When Au2PdY3 (space group P4/mmm) is calculated with r²SCAN, the average net Bader charge per Y atom is 1.71 e, the average net Bader charge per Pd atom is -1.68 e and the average net Bader charge per Au atom is -1.72 e.
When C13H23BN2 (space group P21) is calculated with r2SCAN+rVV10, the average net Bader charge per C atom is 0.09 e, the average net Bader charge per H atom is -0.02 e, the average net Bader charge per B atom is 1.91 e and the average net Bader charge per N atom is -1.34 e.
When MgPd4Te (space group Amm2) is calculated with r²SCAN, the average net Bader charge per Mg atom is 1.61 e, the average net Bader charge per Pd atom is -0.43 e and the average net Bader charge per Te atom is 0.11 e.
When Sc3CrS6 (space group R-3) is calculated with r²SCAN, the average net Bader charge per Sc atom is 1.87 e, the average net Bader charge per Cr atom is 1.44 e and the average net Bader charge per S atom is -1.18 e.
We ran r²SCAN on Al16Ni7Ti6 (space group Fm-3m) and found that its average net Bader charge per Ti atom is 1.08 e, its average net Bader charge per Ni atom is -3.70 e and its average net Bader charge per Al atom is 1.21 e.
When HfZn3 (space group P63/mmc) is calculated with r²SCAN, the average net Bader charge per Hf atom is 1.41 e and the average net Bader charge per Zn atom is -0.47 e.
We ran r²SCAN on MgP2Ru2 (space group I4/mmm) and found that its average net Bader charge per Mg atom is 1.65 e, its average net Bader charge per Ru atom is -0.43 e and its average net Bader charge per P atom is -0.40 e.
We ran r²SCAN on Y2Zn3 (space group Cmcm) and found that its average net Bader charge per Y atom is 1.53 e and its average net Bader charge per Zn atom is -1.02 e.
We ran r2SCAN+rVV10 on BCl3Cs (space group Pnnm) and found that its average net Bader charge per Cs atom is 0.88 e, its average net Bader charge per B atom is 1.35 e and its average net Bader charge per Cl atom is -0.74 e.
We ran r²SCAN on Ta3GeC (space group Cmcm) and found that its average net Bader charge per Ta atom is 1.14 e, its average net Bader charge per Ge atom is -1.40 e and its average net Bader charge per C atom is -2.03 e.
We ran r²SCAN on Y2ZnInAl (space group P21/m) and found that its average net Bader charge per Y atom is 1.49 e, its average net Bader charge per Zn atom is -1.31 e, its average net Bader charge per In atom is -1.77 e and its average net Bader charge per Al atom is 0.09 e.
We ran r²SCAN on O6Ra3Tc (space group C2/m) and found that its average net Bader charge per Ra atom is 1.61 e, its average net Bader charge per Tc atom is 2.55 e and its average net Bader charge per O atom is -1.23 e.